Ga4Ni5V (P4/mmm); DFT (r2SCAN); average spin moment per V atom including induced moments 2.13 μB
Cs2NaCrAs2 (Ibam); hybrid DFT (HSE06); calculated bandgap Eg for a single spin orientation 2.26 eV